{"formula": "hexagonal Mn2Ge", "sg": "P63/mmc", "xc": "DFT (PBEsol)", "remark": "other calculations of this phase find no net moment", "total spin moment [μB/formula unit]": 4.07}
{"formula": "monoclinic Na16Ce9O25(O2)", "sg": "Cm", "xc": "r2SCAN meta-GGA", "total spin moment [μB/formula unit]": 0.00}
{"formula": "monoclinic CaF2·4H2O", "sg": "C2", "xc": "r2SCAN+D3", "total spin moment [μB/formula unit]": 0.00}
{"formula": "Cu6RuPdN2", "sg": "P4/mmm", "xc": "DFT (PBE)", "remark": "another spin order may be lower", "total spin moment [μB/formula unit]": 1.76}
{"formula": "tetragonal YMn2Ga2", "sg": "I4/mmm", "xc": "SCAN+rVV10", "remark": "not the ground state", "total spin moment [μB/formula unit]": 7.19}
{"formula": "MnGeP2", "sg": "I-42d", "xc": "optB86b-vdW", "remark": "in its own antiferromagnetic order", "total spin moment [μB/formula unit]": 0.00}
{"formula": "rhombohedral Ag2Lu2MgTe5", "sg": "R3m", "xc": "r2SCAN+rVV10", "total spin moment [μB/formula unit]": 0.00}
{"formula": "orthorhombic AuSbF2", "sg": "Cmcm", "xc": "r2SCAN meta-GGA", "total spin moment [μB/formula unit]": 0.00}
{"formula": "tetragonal NpPd5Al2", "sg": "I4/mmm", "xc": "optB86b-vdW", "remark": "not the ground state", "total spin moment [μB/formula unit]": 3.61}
{"formula": "beta-SnS", "sg": "Cmcm", "xc": "r2SCAN+rVV10", "total spin moment [μB/formula unit]": 0.00}
{"formula": "double perovskite Sr2CoTeO6", "xc": "r2SCAN+U", "total spin moment [μB/formula unit]": 0.00}
{"formula": "tetragonal BaCu2S4", "sg": "P42/mnm", "xc": "r2SCAN meta-GGA", "total spin moment [μB/formula unit]": 0.00}